Compound	Space group	Theory	Mean distance from Br to its 3 nearest neighbours [Å]
SrGe2Br6	C2/m	r2SCAN+rVV10	2.893